First-principles data

When LaTaO4 (C2/m) is calculated with DFT-r2SCAN, the ⟨d⟩ from the La site to its 6 NNs is 2.428 Å.